CaPd3V4O12 (Im-3) | PBEsol+DMFT at 600 K | magnetic ions' share of the states at the poorer edge of the gap by DMFT, taken as 0 if there is no gap or a wide band sets it 0.0 %
α-Sr2VO4 (I4/mmm), double counting: following, kelvin: 600 | PBEsol+DMFT at 600 K | magnetic ions' share of the states at the poorer edge of the gap by DMFT, taken as 0 if there is no gap or a wide band sets it 0.0 %
SrCoGe2O6 (R3), u: 8.0, double counting: following, kelvin: 600 | PBEsol+DMFT at 600 K with U = 8 eV | magnetic ions' share of the states at the poorer edge of the gap by DMFT, taken as 0 if there is no gap or a wide band sets it 0.0 %
La5Co19 (R-3m), double counting: fixed, kelvin: 600 | PBEsol+DMFT at 600 K with a fixed double counting | magnetic ions' share of the states at the poorer edge of the gap by DMFT, taken as 0 if there is no gap or a wide band sets it 0.0 %
Ni7O8 (Fm-3m), double counting: fixed, kelvin: 600 | PBEsol+DMFT at 600 K with no U on the anions and a fixed double counting | magnetic ions' share of the states at the poorer edge of the gap by DMFT, taken as 0 if there is no gap or a wide band sets it 25 %
perovskite InCrO3 | PBEsol+DMFT at 600 K | magnetic ions' share of the states at the poorer edge of the gap by DMFT, taken as 0 if there is no gap or a wide band sets it 0.0 % | mean lasting moment of the Cr atoms by DMFT 2.9 μB
KV2O4 (C2/m), double counting: following, kelvin: 600 | PBEsol+DMFT at 600 K | magnetic ions' share of the states at the poorer edge of the gap by DMFT, taken as 0 if there is no gap or a wide band sets it 0.0 %
Ba2La2Mn4O11 (Cmmm), double counting: fixed, kelvin: 600 | PBEsol+DMFT at 600 K with a fixed double counting | magnetic ions' share of the states at the poorer edge of the gap by DMFT, taken as 0 if there is no gap or a wide band sets it 55 %
Lu2Co11Zn6 (R-3m), double counting: fixed, kelvin: 600 | PBEsol+DMFT at 600 K with a fixed double counting | magnetic ions' share of the states at the poorer edge of the gap by DMFT, taken as 0 if there is no gap or a wide band sets it 0.0 % | mean lasting moment of the Co atoms by DMFT 0.6 μB
KCo2S2 (I4/mmm), double counting: fixed, kelvin: 600 | PBEsol+DMFT at 600 K with no U on the anions and a fixed double counting | magnetic ions' share of the states at the poorer edge of the gap by DMFT, taken as 0 if there is no gap or a wide band sets it 0.0 %
Al3CrO6 (R3), double counting: following, kelvin: 600 | PBEsol+DMFT at 600 K | magnetic ions' share of the states at the poorer edge of the gap by DMFT, taken as 0 if there is no gap or a wide band sets it 81 % | mean lasting moment of the Cr atoms by DMFT 2.9 μB
TiNi8 (I4/mmm), double counting: fixed, kelvin: 600 | PBEsol+DMFT at 600 K with a fixed double counting | magnetic ions' share of the states at the poorer edge of the gap by DMFT, taken as 0 if there is no gap or a wide band sets it 0.0 %
quadruple perovskite calcium copper ruthenate, double counting: fixed, kelvin: 600 | PBEsol+DMFT at 600 K with a fixed double counting | magnetic ions' share of the states at the poorer edge of the gap by DMFT, taken as 0 if there is no gap or a wide band sets it 0.0 %
Hf2Re3Fe (P6_3/mmc), double counting: fixed, kelvin: 600 | PBEsol+DMFT at 600 K with a fixed double counting | magnetic ions' share of the states at the poorer edge of the gap by DMFT, taken as 0 if there is no gap or a wide band sets it 0.0 %
LiNiO2 (lithium nickel oxide) (P2_1/c), u: 12.0, double counting: following, kelvin: 600 | PBEsol+DMFT at 600 K with U = 12 eV | magnetic ions' share of the states at the poorer edge of the gap by DMFT, taken as 0 if there is no gap or a wide band sets it 0.0 %
Na3Mn2SbO6 (C2/m) | PBEsol+DMFT at 600 K | magnetic ions' share of the states at the poorer edge of the gap by DMFT, taken as 0 if there is no gap or a wide band sets it 0.0 % | mean lasting moment of the Mn atoms by DMFT 4.9 μB
perovskite CaCoH3, double counting: following, kelvin: 600 | PBEsol+DMFT at 600 K | magnetic ions' share of the states at the poorer edge of the gap by DMFT, taken as 0 if there is no gap or a wide band sets it 0.0 %
pyrite cobalt disulfide, double counting: fixed, kelvin: 300 | PBEsol+DMFT at 300 K with a fixed double counting | magnetic ions' share of the states at the poorer edge of the gap by DMFT, taken as 0 if there is no gap or a wide band sets it 0.0 %
TaCoP (Pnma), double counting: fixed, kelvin: 600 | PBEsol+DMFT at 600 K with a fixed double counting | magnetic ions' share of the states at the poorer edge of the gap by DMFT, taken as 0 if there is no gap or a wide band sets it 0.0 %
HfFeSi (Pnma) | PBEsol+DMFT at 600 K with a fixed double counting | magnetic ions' share of the states at the poorer edge of the gap by DMFT, taken as 0 if there is no gap or a wide band sets it 0.0 %
Mn3Al5 (I4/mmm), double counting: fixed, kelvin: 600 | PBEsol+DMFT at 600 K with a fixed double counting | magnetic ions' share of the states at the poorer edge of the gap by DMFT, taken as 0 if there is no gap or a wide band sets it 0.0 %
Ca2Mn3O8 (C2/m), double counting: following, kelvin: 600 | PBEsol+DMFT at 600 K | magnetic ions' share of the states at the poorer edge of the gap by DMFT, taken as 0 if there is no gap or a wide band sets it 63 % | mean lasting moment of the Mn atoms by DMFT 3.0 μB
MgMn2Ni4Al (P4/mmm), double counting: fixed, kelvin: 600 | PBEsol+DMFT at 600 K with a fixed double counting | magnetic ions' share of the states at the poorer edge of the gap by DMFT, taken as 0 if there is no gap or a wide band sets it 0.0 %
Li9Fe5O14 (P-1), double counting: fixed, kelvin: 600 | PBEsol+DMFT at 600 K with a fixed double counting | magnetic ions' share of the states at the poorer edge of the gap by DMFT, taken as 0 if there is no gap or a wide band sets it 0.0 %
SrRu2O6 (P-31m), double counting: following, kelvin: 600 | PBEsol+DMFT at 600 K | magnetic ions' share of the states at the poorer edge of the gap by DMFT, taken as 0 if there is no gap or a wide band sets it 0.0 %
NiAsO4 (P3121), double counting: following, kelvin: 600 | PBEsol+DMFT at 600 K | magnetic ions' share of the states at the poorer edge of the gap by DMFT, taken as 0 if there is no gap or a wide band sets it 48 %
Zr3Fe (C2/m), double counting: fixed, kelvin: 600 | PBEsol+DMFT at 600 K with a fixed double counting | magnetic ions' share of the states at the poorer edge of the gap by DMFT, taken as 0 if there is no gap or a wide band sets it 0.0 %